- monoclinic Sr2BiInO6 (P2_1/c, no. 14), CB electrons: r²SCAN + SOC Seebeck coefficient at 300 K (doping 1e+18 per cm³) -411 μV/K, Seebeck coefficient at 300 K (doping 1e+19 per cm³) -219 μV/K, Seebeck coefficient at 300 K (doping 1e+20 per cm³) -73 μV/K
- monoclinic TiGe2O6 (C2/c, no. 15), aluminum substituting for germanium (Al_{Ge}): r²SCAN with HSE06 band edges emission width at 300 K (electron capture at charge 0) 0.75 eV
- tetragonal CoCrRuO6 (P4_2nm, no. 102): r²SCAN+U net moment 0.33 μB/atom
- tetragonal LiAgAl2S4 (I-42m, no. 121): HISS calculated band gap 4.04 eV
- triclinic Hf2ON2 (P1, no. 1), hafnium interstitial (Hf_{i}): r²SCAN with HSE06 band edges (remark: further charges may be stable) zero phonon line (hole capture at charge +3) 1.76 eV, relaxation energy (hole capture at charge +3) 0.56 eV, mean phonon energy (hole capture at charge +3) 62 meV, lower bound on the Huang Rhys factor (hole capture at charge +3) 9.1, classical barrier to nonradiative capture (hole capture at charge +3) 0.64 eV, emission peak if radiative (hole capture at charge +3) 1.20 eV
- tetragonal SrCuTeF (P4/nmm, no. 129): evGW@r²SCAN calculated smallest direct gap 2.645 eV
- orthorhombic Cd2ZnS3 (Imm2, no. 44), p-type carriers: HSE06 + SOC Seebeck coefficient at 300 K (doping 1e+18 per cm³) 526 μV/K, Seebeck coefficient at 300 K (doping 1e+19 per cm³) 334 μV/K, Seebeck coefficient at 300 K (doping 1e+20 per cm³) 176 μV/K, Seebeck coefficient at 300 K (doping 1e+21 per cm³) 68 μV/K
- CsCrSnF6 (Cm): r²SCAN+U energy above hull 21 meV/atom, density 4.22 g/cm³, formation energy with spin-orbit coupling -2.861 eV/atom
- orthorhombic Ta5In3 (Cmmm, no. 65): DFT-HSE06 calculated band gap 0.00 eV
- orthorhombic Ti4IrN2 (Cmcm, no. 63): DFT-r2SCAN field gradient Vzz (N) -0.08 ×10²¹ V/m², field gradient's asymmetry (N) 0.30, quadrupole coupling size (N) 0.042 MHz, highest NQR line (N) 0.034 MHz
- orthorhombic Ta2TcB2 (Pmmn, no. 59), (001) surface: DFT-r2SCAN adsorption energy of N by r2SCAN -1.65 eV
- orthorhombic La3AlGe3 (Imm2, no. 44): DFT-r2SCAN field gradient Vzz (Al) -0.79 ×10²¹ V/m², field gradient's asymmetry (Al) 0.31, quadrupole coupling size (Al) 2.81 MHz, highest NQR line (Al) 0.829 MHz